DFT results

As2Ni3SbSr3 in I4_1md, No. 109
functional: PBE
unit cell volume: 816.8 Å³
number of formula units Z: 4

GeSb2Sc2Te7 in P-3m1, No. 164
functional: rVV10
unit cell volume: 383.5 Å³
number of atoms in the cell: 12
volume per atom: 31.96 Å³